First-principles data

Ba₄CoOs₂O₁₂ (space group R3̄m, rhombohedral) | r²SCAN | ΔHf: -2.1 eV/atom
Ca₂TeSe₂ (space group I4/mmm, tetragonal) | HSE | mean atomic volume: 28 Å3/atom
Sm₂Rh₃Zn (space group R3̄m, rhombohedral) | r²SCAN | ΔHf: -0.8 eV/atom
TaWGe (space group P6̄2m, hexagonal) | r²SCAN | PDOS(EF) of tantalum 5d orbitals per eV per atom of Ta: 0.28 | PDOS(EF) of tungsten 5d orbitals per eV per atom of W: 0.47 | PDOS(EF) of germanium 4s orbitals per eV per atom of Ge: 0.008 | PDOS(EF) of germanium 4p orbitals per eV per atom of Ge: 0.063
SrCuBi (space group P6̄m2, hexagonal) | HSE | bulk modulus: 43 GPa
K2AgClF6 (space group P-1) | r²SCAN | E_above_hull: 24 meV per atom | cohesion energy: 2.97 eV/atom | ρ: 2.87 g/cm³
a-Si₀.₆₈Mg₀.₂₂B₀.₁O₁.₁₅₃N₀.₃₈₄ | r2SCAN+rVV10 (remark: a learned potential made the glass) | phonon heat capacity Cv(100 K) in the harmonic approximation: 0.250 J/g·K | phonon heat capacity Cv(150 K) in the harmonic approximation: 0.413 J/g·K | phonon heat capacity Cv(200 K) in the harmonic approximation: 0.552 J/g·K | phonon heat capacity Cv(250 K) in the harmonic approximation: 0.669 J/g·K | phonon heat capacity Cv(300 K) in the harmonic approximation: 0.766 J/g·K | phonon heat capacity Cv(400 K) in the harmonic approximation: 0.912 J/g·K
AlTaWO₇ (space group C2/m, monoclinic) | r2SCAN+rVV10 | mean atomic volume: 11 Å3/atom
Ag2BeSnS4 (space group I-4), F on S's site | r2SCAN with HSE06 band edges | zero-phonon line for hole capture in charge state -1: 1.04 eV | relaxation energy for hole capture in charge state -1: 0.28 eV | mean phonon energy ħω for hole capture at q = -1: 28 meV | classical hole capture barrier (q = -1): 0.53 eV | PL peak position for radiative hole capture by the -1 charge state: 0.77 eV | full width at half maximum of the emission band at 300 K for hole capture at charge -1: 0.29 eV
PtAu₅ (space group C2/m, monoclinic), at 8 gigapascals | r²SCAN | first-shell Pt bond distance (max.): 2.881 Å | volume change: -4.151 %
RbK₂Cu₃Bi₂ (space group R3̄m, rhombohedral) | r²SCAN | bulk modulus: 20 GPa
Pd₇Pt₂In₃ (space group Fmmm, orthorhombic) | r²SCAN | per-atom electron population of the occupied Pd(4d) states: 9.4 | occupied Pd 4d band center relative to the Fermi level: -2.66 eV | per-atom electron population of the occupied Pt(5d) states: 9.1 | occupied Pt 5d band center relative to the Fermi level: -2.70 eV | per-atom electron population of the occupied In(5s) states: 1.1 | occupied In 5s band center relative to the Fermi level: -6.30 eV
PrSeBr (space group P2₁/c, monoclinic) | r2SCAN+rVV10 | lattice contribution to the thermal conductivity along a at 300 K (Boltzmann transport, r2SCAN functional): 0.97 W/m·K | lattice contribution to the thermal conductivity along b at 300 K (Boltzmann transport, r2SCAN meta-GGA): 1.60 W/m·K | κph ∥ c (300 K, BTE, r2SCAN): 1.27 W/m·K | phonon MFP at 50% of cumulative κL at 300 K from the Boltzmann transport equation with r2SCAN: 6.7 nm | isotopically pure average lattice thermal conductivity at 300 K (r2SCAN, BTE): 1.31 W/m·K | four-phonon contribution to the total scattering rate of heat-carrying phonons at 300 K (BTE, r2SCAN): 14.0 %
cubic Cs₃Sb, (210) slab | r2SCAN+rVV10 | surface energy γ: 0.3 J/m^2
RbS₂IO₈ (space group C2/m, monoclinic) | r²SCAN | bulk modulus: 15 GPa
Ga₄N₂AsSb (space group P4̄m2, tetragonal) | HSE | computed energy band gap: 0.0 eV